Computed values

fluorite CdF2 / revTPSS / conventional cell volume (Z = 4) 159.4 Å³
BHf2Ru6 (space group Fm-3m, #225) / HSE06 / unit cell volume 505.7 Å³ / number of formula units Z 4
Ag3AuTi3 (space group Cmmm, #65) / PBEsol / unit cell volume (Z = 4) 459.1 Å³
BrEuO (space group P4/nmm, #129) / PBEsol / volume of the conventional unit cell (6 atoms) 122.0 Å³ / volume per atom 20.34 Å³
CNb2Si (space group P63/mmc, #194) / MACE-MPA-0 (machine-learned potential) / unit-cell volume (Z = 2) 112.0 Å³
AlN7Sc5Y (space group R3m, #160) / r2SCAN / unit cell volume (hexagonal axes, Z = 3) 480.8 Å³
Pb3S2Se3Sn2 (space group R3m, #160) / LC-ωPBE / cell volume V (hexagonal axes, 30 atoms) 831.9 Å³
Cd6FNSi2 (space group Fm-3m, #225) / PET-MAD-S 1.6 (machine-learned potential) / cell volume V 773.7 Å³ / number of formula units Z 4 / volume per atom 19.34 Å³
GeO2 (space group I41/amd, #141) / PBEsol / volume of the conventional unit cell (Z = 4) 126.2 Å³
Ag3O4ReSe (space group P213, #198) / r2SCAN / cell volume V (Z = 4) 697.0 Å³
SrPo2O2(BO3)2 (space group R-3m) / r2SCAN+rVV10 / conventional cell volume (hexagonal axes, 39 atoms) 469.6 Å³ / volume per atom 12.04 Å³
double perovskite AlO6Sr2Ta / PBEsol / unit cell volume (Z = 4) 470.5 Å³ / volume per atom 11.76 Å³
MnAlCr2Se6 (space group R3) / r2SCAN / unit cell volume (hexagonal axes, Z = 3) 614.4 Å³
AsGeKO (space group R3m, #160) / r2SCAN / cell volume V (hexagonal axes) 391.1 Å³ / number of atoms in the cell 12 / volume per atom 32.59 Å³
MgO2Sn (space group Pm, #6) / PBE / cell volume (12 atoms) 205.7 Å³
AuCa2Sr (space group P4mm, #99) / PET-MAD-S 1.6 (machine-learned potential) / cell volume V 139.7 Å³ / number of atoms in the cell 4